{"formula": "HgAgPS3", "sg": "Cc", "xc": "DFT-r2SCAN", "nearest-neighbour P–S distance [Å]": 2.12, "nearest-neighbour Hg–S distance [Å]": 2.47, "nearest-neighbour Ag–S distance [Å]": 2.50}
{"formula": "α-GaN", "case": "Cd_Ga-P_N associate", "xc": "DFT-HSE06", "remark": "Cd_Ga–P_N(+5) can rearrange into a lower defect; Cd_Ga–P_N(+5) may not be converged; Cd_Ga–P_N can rearrange into a lower defect", "binding energy (Cd_Ga⁺ + P_N⁺ + 3 h⁺ -> (Cd_Ga-P_N)⁵⁺, > 0 is attractive) [eV]": 3.05}
{"formula": "Ag3CeBr8", "sg": "R-3m", "xc": "r2SCAN+rVV10", "mean Bader atomic volume of silver [Å3]": 18.8, "mean Bader atomic volume of cerium [Å3]": 18.7, "mean Bader atomic volume of bromine [Å3]": 33.8}
{"formula": "Al2RhRu2Ti", "sg": "Cmmm", "case": "uniaxial strain ε = +2.4% along [010]", "xc": "DFT-r2SCAN", "lattice parameter along the a axis [Å]": 4.238, "unit cell dimension b [Å]": 12.90, "c-axis lattice parameter [Å]": 3.026, "ρ [g/cm^3]": 8.164, "average nearest-neighbor distance [Å]": 2.604, "smallest first-neighbour distance of ruthenium [Å]": 2.604}
{"formula": "VBeRbO4", "sg": "Pna2_1", "xc": "DFT-r2SCAN", "formation energy from the elements [eV per atom]": -2.67}
{"formula": "C18H12Br2N2Pd", "sg": "P-1", "xc": "r2SCAN+rVV10", "per-atom electron population of the occupied N(2p) states": 3.5, "occupied N 2p band center relative to the valence band maximum [eV]": -5.37, "per-atom electron population of the occupied H(1s) states": 0.7, "occupied H 1s band center relative to the valence band maximum [eV]": -5.98, "per-atom electron population of the occupied Pd(4d) states": 8.8, "occupied Pd 4d band center relative to the valence band maximum [eV]": -1.72}
{"formula": "Ba3SrMg8", "sg": "P3m1", "xc": "DFT-r2SCAN", "unscreened plasma frequency [eV]": 2.82, "root mean square (RMS) electron velocity on the Fermi surface [×10⁵ m/s]": 3.76, "electrical resistivity times electron MFP [×10⁻¹⁶ Ω m²]": 25.1, "lowest free-carrier plasma energy [eV]": 1.68, "ωp,max [eV]": 3.24, "resistivity–mean free path product along the best axis [×10⁻¹⁶ Ω m²]": 19.3}
{"formula": "Zn8Se7S", "sg": "F-43m", "case": "neutral V_Zn, Wyckoff position 16e at (0.13, 0.13, 0.13), Zn-rich limit", "xc": "DFT-r2SCAN", "unrelaxed defect formation energy [eV]": 3.98, "change in net magnetisation [Bohr magnetons]": 0.0}
{"formula": "VTaO5", "sg": "Pnma", "case": "valence-band holes", "xc": "r2SCAN with spin–orbit coupling", "S (600 K, doping 1e+18 cm⁻³) [μV/K]": 750, "S (600 K, doping 1e+19 cm⁻³) [μV/K]": 551, "S (600 K, doping 1e+20 cm⁻³) [μV/K]": 353, "S (600 K, doping 1e+21 cm⁻³) [μV/K]": 154}
{"formula": "RhKCs2F6", "sg": "Fm-3m", "case": "valence-band holes", "xc": "HSE06 with spin–orbit coupling", "remark": "The holes are so heavy that they may hop rather than move in bands, which the calculation assumes", "S (900 K, doping 1e+18 cm⁻³) [μV/K]": 890, "S (900 K, doping 1e+19 cm⁻³) [μV/K]": 692, "S (900 K, doping 1e+20 cm⁻³) [μV/K]": 494, "S (900 K, doping 1e+21 cm⁻³) [μV/K]": 298}
{"formula": "CrSbSe3", "sg": "P2_1/m", "case": "absolute temperature 300 K", "xc": "r2SCAN+rVV10", "grain-interior phonon thermal conductivity parallel to a at 100 nm grain size [W m-1 K-1]": 2.7, "b-axis lattice thermal conductivity of a single 100 nm grain [W m-1 K-1]": 5.5, "κL along c in a single 100 nm grain [W m-1 K-1]": 0.42}
{"formula": "Bi5KS8", "sg": "Cm", "xc": "r2SCAN+rVV10", "shear modulus μ [GPa]": 11, "modulus of elasticity in tension [GPa]": 28}